Calculated properties

compound  symmetry  theory  unit-cell volume [Å³]  number of formula units Z
InGaAlAs3  Imm2  PET-OMat-S (machine-learned potential)  306.5  2
RuNi₃Cu₂Al₄  P3m1, #156  PET-OMat-S (machine-learned potential)  138.6  1